Ag2 Ba1 In2 (space group #15)
functional: r²SCAN
E_above_hull: 61 meV/atom
crystal binding energy relative to isolated atoms: 2.85 eV/atom
electronic DOS g(E_F): 0.55 per eV per atom
γ_band: 6.50 mJ/(mol K²)
theoretical density: 6.98 g/cm³

Ga1 Ir2 Zr1 (space group #139)
functional: r²SCAN
E_above_hull: 8 meV/atom
crystal binding energy relative to isolated atoms: 6.53 eV/atom
electronic DOS g(E_F): 0.23 per eV per atom
γ_band: 2.16 mJ/(mol K²)
theoretical density: 14.33 g/cm³
formation energy with SOC: -0.810 eV/atom

In2 Pd3 Sb2 (space group #14)
functional: r²SCAN
E_above_hull: 78 meV/atom
crystal binding energy relative to isolated atoms: 3.57 eV/atom
electronic DOS g(E_F): 0.31 per eV per atom
γ_band: 5.18 mJ/(mol K²)
theoretical density: 8.56 g/cm³
formation energy with SOC: -0.401 eV/atom

anti-Th3P4-type Nd₄Sb₃
functional: r2SCAN+rVV10
remark: 4f levels left out
E_above_hull: 9 meV/atom
electronic DOS g(E_F): 0.99 per eV per atom
γ_band: 16.38 mJ/(mol K²)
theoretical density: 7.39 g/cm³
formation energy with SOC: -1.272 eV/atom

Au2 Sb1 Tb5 (space group #140)
functional: r²SCAN
remark: 4f levels left out
E_above_hull: 12 meV/atom
electronic DOS g(E_F): 0.78 per eV per atom
γ_band: 14.64 mJ/(mol K²)
theoretical density: 10.24 g/cm³
formation energy with SOC: -0.890 eV/atom

Ir5 Mg1 Sc6 (space group #71)
functional: r²SCAN
E_above_hull: 15 meV/atom
crystal binding energy relative to isolated atoms: 6.09 eV/atom
electronic DOS g(E_F): 0.35 per eV per atom
γ_band: 9.8 mJ/(mol K²)
theoretical density: 10.14 g/cm³
formation energy with SOC: -0.951 eV/atom

Ca1 Cu1 Mg4 (space group #51)
functional: r²SCAN
E_above_hull: 25 meV/atom
crystal binding energy relative to isolated atoms: 2.22 eV/atom
electronic DOS g(E_F): 0.41 per eV per atom
γ_band: 5.82 mJ/(mol K²)
theoretical density: 2.40 g/cm³

Au2 Sb1 (space group #63)
functional: r²SCAN
E_above_hull: 71 meV/atom
crystal binding energy relative to isolated atoms: 3.09 eV/atom
electronic DOS g(E_F): 0.38 per eV per atom
γ_band: 2.70 mJ/(mol K²)
theoretical density: 13.71 g/cm³
formation energy with SOC: 0.046 eV/atom